crystal & space group & method & result \\
\hline
monoclinic Pt2Te & C2/m, no. 12 & DFT-r2SCAN & Fermi-level DOS projected onto Pt 5d orbitals (per eV per Pt atom) 0.32; Fermi-level DOS projected onto Te 5s orbitals (per eV per Te atom) 0.060; Fermi-level DOS projected onto Te 5p orbitals (per eV per Te atom) 0.37 \\
CaCu6Sn6 & Immm & DFT-r2SCAN & Fermi-level DOS projected onto Ca 3d orbitals (per eV per Ca atom) 0.28; Fermi-level DOS projected onto Cu 3d orbitals (per eV per Cu atom) 0.092; Fermi-level DOS projected onto Sn 5s orbitals (per eV per Sn atom) 0.10; Fermi-level DOS projected onto Sn 5p orbitals (per eV per Sn atom) 0.32 \\
Pd3CuGa2 & Ibam & DFT-r2SCAN & Fermi-level DOS projected onto Pd 4d orbitals (per eV per Pd atom) 0.17; Fermi-level DOS projected onto Cu 3d orbitals (per eV per Cu atom) 0.095; Fermi-level DOS projected onto Ga 4s orbitals (per eV per Ga atom) 0.097; Fermi-level DOS projected onto Ga 4p orbitals (per eV per Ga atom) 0.31 \\
orthorhombic Ba2Cu5Pt5 & Pmmm, no. 47 & DFT-r2SCAN & Fermi-level DOS projected onto Ba 5d orbitals (per eV per Ba atom) 0.11; Fermi-level DOS projected onto Pt 5d orbitals (per eV per Pt atom) 0.35; Fermi-level DOS projected onto Cu 3d orbitals (per eV per Cu atom) 0.096 \\
KPu4Cl12 & Im-3 & r2SCAN+U & Fermi-level DOS projected onto Pu 6d orbitals (per eV per Pu atom) 0.026; Fermi-level DOS projected onto Pu 5f orbitals (per eV per Pu atom) 2.38; Fermi-level DOS projected onto Cl 3p orbitals (per eV per Cl atom) 0.021 \\
orthorhombic AgSrZn & Imm2, no. 44 & DFT-r2SCAN & Fermi-level DOS projected onto Sr 4d orbitals (per eV per Sr atom) 0.71; Fermi-level DOS projected onto Ag 4d orbitals (per eV per Ag atom) 0.032; Fermi-level DOS projected onto Zn 3d orbitals (per eV per Zn atom) 0.004 \\
trigonal Ag4Al2Ga & P3m1, no. 156 & DFT-r2SCAN & Fermi-level DOS projected onto Ag 4d orbitals (per eV per Ag atom) 0.052; Fermi-level DOS projected onto Ga 4s orbitals (per eV per Ga atom) 0.10; Fermi-level DOS projected onto Ga 4p orbitals (per eV per Ga atom) 0.35; Fermi-level DOS projected onto Al 3p orbitals (per eV per Al atom) 0.26 \\
Hf3Mn8Al & P3m1 & DFT-r2SCAN & Fermi-level DOS projected onto Hf 5d orbitals (per eV per Hf atom) 0.59; Fermi-level DOS projected onto Mn 3d orbitals (per eV per Mn atom) 0.53; Fermi-level DOS projected onto Al 3p orbitals (per eV per Al atom) 0.20 \\
Y2Au3Si & Fmmm & DFT-r2SCAN & Fermi-level DOS projected onto Y 4d orbitals (per eV per Y atom) 0.84; Fermi-level DOS projected onto Au 5d orbitals (per eV per Au atom) 0.094; Fermi-level DOS projected onto Si 3p orbitals (per eV per Si atom) 0.65 \\
tetragonal Ge2MgNi & P4/nmm, no. 129 & DFT-r2SCAN & Fermi-level DOS projected onto Ni 3d orbitals (per eV per Ni atom) 0.41; Fermi-level DOS projected onto Ge 4s orbitals (per eV per Ge atom) 0.046; Fermi-level DOS projected onto Ge 4p orbitals (per eV per Ge atom) 0.30 \\
triclinic Ga2In2Mg3 & P-1, no. 2 & DFT-r2SCAN & Fermi-level DOS projected onto In 5s orbitals (per eV per In atom) 0.10; Fermi-level DOS projected onto In 5p orbitals (per eV per In atom) 0.39; Fermi-level DOS projected onto Ga 4s orbitals (per eV per Ga atom) 0.11; Fermi-level DOS projected onto Ga 4p orbitals (per eV per Ga atom) 0.37 \\
tetragonal Hf4Ir3Mn & I4/mmm, no. 139 & DFT-r2SCAN & Fermi-level DOS projected onto Hf 5d orbitals (per eV per Hf atom) 0.36; Fermi-level DOS projected onto Mn 3d orbitals (per eV per Mn atom) 0.33; Fermi-level DOS projected onto Ir 5d orbitals (per eV per Ir atom) 0.41 \\
HfTiSb & Pnma & DFT-r2SCAN & Fermi-level DOS projected onto Hf 5d orbitals (per eV per Hf atom) 0.54; Fermi-level DOS projected onto Ti 3d orbitals (per eV per Ti atom) 0.94; Fermi-level DOS projected onto Sb 5s orbitals (per eV per Sb atom) 0.007; Fermi-level DOS projected onto Sb 5p orbitals (per eV per Sb atom) 0.045 \\
La5As4Te & C2/m & r2SCAN+rVV10 & Fermi-level DOS projected onto La 5d orbitals (per eV per La atom) 0.37; Fermi-level DOS projected onto La 4f orbitals (per eV per La atom) 0.047; Fermi-level DOS projected onto As 4s orbitals (per eV per As atom) 0.001; Fermi-level DOS projected onto As 4p orbitals (per eV per As atom) 0.058; Fermi-level DOS projected onto Te 5s orbitals (per eV per Te atom) 0.001; Fermi-level DOS projected onto Te 5p orbitals (per eV per Te atom) 0.043 \\
orthorhombic Cu5P3Sr & Cmcm, no. 63 & DFT-r2SCAN & Fermi-level DOS projected onto Sr 4d orbitals (per eV per Sr atom) 0.16; Fermi-level DOS projected onto Cu 3d orbitals (per eV per Cu atom) 0.19; Fermi-level DOS projected onto P 3p orbitals (per eV per P atom) 0.52 \\
1T-niobium disulfide & - & r2SCAN+rVV10 & Fermi-level DOS projected onto Nb 4d orbitals (per eV per Nb atom) 1.36; Fermi-level DOS projected onto S 3p orbitals (per eV per S atom) 0.24 \\
monoclinic Mg2Pd2Sc & C2/m, no. 12 & DFT-r2SCAN & Fermi-level DOS projected onto Sc 3d orbitals (per eV per Sc atom) 0.73; Fermi-level DOS projected onto Pd 4d orbitals (per eV per Pd atom) 0.10 \\
NiAu3 & P4/mmm & DFT-r2SCAN & Fermi-level DOS projected onto Ni 3d orbitals (per eV per Ni atom) 0.42; Fermi-level DOS projected onto Au 5d orbitals (per eV per Au atom) 0.036 \\
tetragonal AlAuNb & I4mm, no. 107 & DFT-r2SCAN & Fermi-level DOS projected onto Nb 4d orbitals (per eV per Nb atom) 1.21; Fermi-level DOS projected onto Au 5d orbitals (per eV per Au atom) 0.14; Fermi-level DOS projected onto Al 3p orbitals (per eV per Al atom) 0.23 \\
hexagonal Al9LaNi & P63/mmc, no. 194 & DFT-r2SCAN & Fermi-level DOS projected onto La 5d orbitals (per eV per La atom) 0.97; Fermi-level DOS projected onto La 4f orbitals (per eV per La atom) 0.14; Fermi-level DOS projected onto Ni 3d orbitals (per eV per Ni atom) 0.31; Fermi-level DOS projected onto Al 3p orbitals (per eV per Al atom) 0.23 \\
orthorhombic AsBiLa3 & Pnma, no. 62 & r2SCAN+rVV10 & Fermi-level DOS projected onto La 5d orbitals (per eV per La atom) 0.68; Fermi-level DOS projected onto La 4f orbitals (per eV per La atom) 0.069; Fermi-level DOS projected onto Bi 6s orbitals (per eV per Bi atom) 0.005; Fermi-level DOS projected onto Bi 6p orbitals (per eV per Bi atom) 0.056; Fermi-level DOS projected onto As 4s orbitals (per eV per As atom) 0.009; Fermi-level DOS projected onto As 4p orbitals (per eV per As atom) 0.059 \\
tetragonal Hf2Pd2Zr & P4/mbm, no. 127 & DFT-r2SCAN & Fermi-level DOS projected onto Hf 5d orbitals (per eV per Hf atom) 0.73; Fermi-level DOS projected onto Zr 4d orbitals (per eV per Zr atom) 1.20; Fermi-level DOS projected onto Pd 4d orbitals (per eV per Pd atom) 0.15 \\
hexagonal In3Ir2Mg3Pd & P-62m, no. 189 & DFT-r2SCAN & Fermi-level DOS projected onto Ir 5d orbitals (per eV per Ir atom) 0.44; Fermi-level DOS projected onto Pd 4d orbitals (per eV per Pd atom) 0.17; Fermi-level DOS projected onto In 5s orbitals (per eV per In atom) 0.081; Fermi-level DOS projected onto In 5p orbitals (per eV per In atom) 0.44 \\
YZrFe10 & Pmmm & DFT-r2SCAN & Fermi-level DOS projected onto Y 4d orbitals (per eV per Y atom) 0.38; Fermi-level DOS projected onto Zr 4d orbitals (per eV per Zr atom) 0.41; Fermi-level DOS projected onto Fe 3d orbitals (per eV per Fe atom) 0.47 \\